First-principles data

At the PET-OMat-S (machine-learned potential) level, ordered Zr0.5Ti0.5Si2 in Amm2, no. 38 shows a unit cell volume (12 atoms) of 187.3 Å³.

According to DFT (r2SCAN), LaAgAu in Immm, no. 71 has a unit cell volume of 293.4 Å³, a number of formula units Z of 4 and a volume per atom of 24.45 Å³.